When trigonal BaNbBiO6 in P312 is calculated with GGA-PBEsol, the atomic volume is 16.4 Å³/atom. We ran r2SCAN+rVV10 shifted to the HSE06 gap on tetragonal K5CoO2S in P4/mmm and found that its refractive index at 589 nm (E ⊥ c) is 1.97 and its nc(589 nm) is 1.76.